Q: What does r²SCAN give for W3MnB3 (tungsten manganese boride) in No. 63?
A: The conventional cell volume (28 atoms) is 292.6 Å³.

Q: What does r²SCAN give for Nd2Tb4O8(O2) in No. 12?
A: The conventional cell volume (32 atoms) is 454.1 Å³ and the volume per atom is 14.19 Å³.

Q: What does r2SCAN+U give for sodium hexafluorovanadate(III) (Na3VF6) in No. 14?
A: The conventional cell volume is 247.0 Å³, the number of atoms in the cell is 20 and the volume per atom is 12.35 Å³.

Q: What does r²SCAN give for BC in No. 216?
A: The conventional cell volume (8 atoms) is 54.08 Å³.

Task: estimate the GGA-PBEsol result for BaPbHf2O6 (barium lead hafnium oxide) in No. 225.
Answer: conventional cell volume 567.9 Å³, number of atoms in the cell 40 and volume per atom 14.20 Å³

Task: estimate the GGA-PBEsol result for Y3Ge5Br in No. 59.
Answer: conventional cell volume (Z = 2) 382.7 Å³

Task: estimate the r²SCAN result for NiAs-type beryllium telluride.
Answer: conventional cell volume (4 atoms) 77.68 Å³

Task: estimate the HSE result for rosiaite-type strontium metaantimonate.
Answer: conventional cell volume (9 atoms) 130.6 Å³

Task: estimate the r2SCAN+rVV10 result for ordered KBa0.5Sr0.5As in No. 187.
Answer: conventional cell volume 186.8 Å³ and number of atoms in the cell 6

Task: estimate the r²SCAN result for CaBO2(OH) in No. 14.
Answer: conventional cell volume (Z = 4) 253.9 Å³ and volume per atom 10.58 Å³

Q: What does mBEEF give for YCu3P in P4mm?
A: The conventional cell volume (Z = 1) is 76.34 Å³.

Q: What does PBEsol+U give for ZnTiCl6 in Fm-3m?
A: The conventional cell volume is 834.4 Å³ and the number of atoms in the cell is 32.

Q: What does r²SCAN give for MgScS2 in R-3m?
A: The conventional cell volume (hexagonal axes) is 212.2 Å³ and the number of atoms in the cell is 12.

Task: estimate the r2SCANh result for Ba2TiSnO6 (barium titanium tin oxide) in No. 225.
Answer: conventional cell volume 531.2 Å³ and number of atoms in the cell 40

Q: What does r²SCAN give for Cs2KSnF8 (cesium potassium tin fluoride) in No. 10?
A: The conventional cell volume (Z = 1) is 254.2 Å³.

Q: What does r²SCAN give for YIr2B2 (yttrium iridium boride) in No. 70?
A: The conventional cell volume (Z = 8) is 582.8 Å³ and the volume per atom is 14.57 Å³.

Q: What does r²SCAN give for LaAgTl2 in I4/mmm?
A: The conventional cell volume (16 atoms) is 425.0 Å³.

Q: What does r2SCAN+U+rVV10 give for titanium sesquioxide (Ti2O3) in No. 71?
A: The conventional cell volume (10 atoms) is 111.9 Å³.

Task: estimate the GGA-PBEsol result for RhPdZnGa intermetallic in No. 35.
Answer: conventional cell volume 108.6 Å³ and number of atoms in the cell 8

Task: estimate the GGA-PBEsol result for Ta2Cr2TiC5 (tantalum chromium titanium carbide) in No. 139.
Answer: conventional cell volume (Z = 2) 198.8 Å³

Task: estimate the HSE result for Ni4Mg3In5 intermetallic in No. 215.
Answer: conventional cell volume 230.5 Å³ and number of formula units Z 1

Q: What does GGA-PBEsol give for PbSi5C3Ge3 in No. 6?
A: The conventional cell volume is 195.6 Å³ and the number of formula units Z is 1.

Task: estimate the vdW-DF-cx result for PtNiS4 (platinum nickel sulfide) in No. 10 (remark: doubtful: it relaxed to a cell whose proportions differ from the given one's by over 8%).
Answer: conventional cell volume 96.42 Å³ and number of atoms in the cell 6

Task: estimate the PET-OMAD-S+D3(BJ) (machine-learned potential) result for cubic barium tin oxide.
Answer: conventional cell volume 68.86 Å³ and number of formula units Z 1

Task: estimate the MACE-MPA-0 (machine-learned potential) result for schiavinatoite (BNbO4).
Answer: conventional cell volume 220.6 Å³ and number of formula units Z 4

Q: What does GGA-PBE give for Pb2SnSe4 (lead tin selenide) in No. 40?
A: The conventional cell volume is 867.8 Å³ and the number of formula units Z is 4.

Q: What does r²SCAN give for monoclinic ScOF in P21/c?
A: The conventional cell volume is 137.0 Å³ and the number of atoms in the cell is 12.

Q: What does r²SCAN give for Pr2AlRhO6 (praseodymium aluminum rhodium oxide) in No. 148?
A: The conventional cell volume (hexagonal axes, Z = 3) is 345.0 Å³.

Task: estimate the r²SCAN result for ZrCuGe (zirconium copper germanide) in No. 129.
Answer: conventional cell volume (6 atoms) 97.68 Å³

Task: estimate the GGA-PBEsol result for MgCd2S3 (magnesium cadmium sulfide) in No. 164.
Answer: conventional cell volume 114.0 Å³, number of atoms in the cell 6 and volume per atom 19.00 Å³

Task: estimate the PBEsol+D3(BJ) result for CaIn3 intermetallic in No. 221.
Answer: conventional cell volume (Z = 1) 93.47 Å³

Task: estimate the GGA-PBE result for Cu2CaO2 (copper calcium oxide) in No. 141.
Answer: conventional cell volume 272.9 Å³ and number of formula units Z 4